DFT results

r2SCAN meta-GGA gives rhombohedral Zn3ScGaO6 [R3m] (remark: signs depend on the cell's orientation) an ions' part of the Pockels coefficient (r51) of -0.02 pm/V, an ions' part of the Pockels coefficient (r13) of -0.02 pm/V, an ions' part of the Pockels coefficient (r33) of -0.09 pm/V and an ions' part of the Pockels coefficient (r22) of -0.19 pm/V.
r2SCAN meta-GGA gives wurtzite GaP [P63mc] (remark: signs depend on the cell's orientation) an ions' part of the Pockels coefficient (r33) of 0.62 pm/V, an ions' part of the Pockels coefficient (r13) of -0.09 pm/V and an ions' part of the Pockels coefficient (r51) of -0.12 pm/V.
r2SCAN and r2SCAN+rVV10 gives Ba2YInTe5 [Cmc21] (remark: signs depend on the cell's orientation) an ions' part of the Pockels coefficient (r13) of 0.54 pm/V, an ions' part of the Pockels coefficient (r51) of 0.30 pm/V, an ions' part of the Pockels coefficient (r23) of -0.68 pm/V, an ions' part of the Pockels coefficient (r42) of -0.75 pm/V and an ions' part of the Pockels coefficient (r33) of 0.16 pm/V.
r2SCAN meta-GGA predicts that lisitsynite (KSi2BO6) (remark: signs depend on the cell's orientation) has an ions' part of the Pockels coefficient (r52) of 0.17 pm/V, an ions' part of the Pockels coefficient (r41) of 0.14 pm/V and an ions' part of the Pockels coefficient (r63) of 0.01 pm/V.
r2SCAN and r2SCAN+rVV10 gives orthorhombic ScAlTe3 [Ama2] (remark: signs depend on the cell's orientation) an ions' part of the Pockels coefficient (r33) of 1.00 pm/V, an ions' part of the Pockels coefficient (r23) of -1.14 pm/V, an ions' part of the Pockels coefficient (r51) of 0.05 pm/V, an ions' part of the Pockels coefficient (r42) of -0.25 pm/V and an ions' part of the Pockels coefficient (r13) of 0.88 pm/V.
r2SCAN meta-GGA predicts that 8H-SiC [P63mc] (remark: signs depend on the cell's orientation) has an ions' part of the Pockels coefficient (r33) of 0.64 pm/V, an ions' part of the Pockels coefficient (r13) of -0.25 pm/V and an ions' part of the Pockels coefficient (r51) of -0.25 pm/V.